First-principles data

| crystal | symmetry | case | method | mean IS (vs. InSb) [mm/s] |
|---|---|---|---|---|
| YSb3O9 | No. 11 | 121Sb Mössbauer resonance | r2SCAN meta-GGA | 8.38 |